## D022 vanadium trialuminide
OFR2 results
conventional cell volume (Z = 2): 114.7 Å³
volume per atom: 14.34 Å³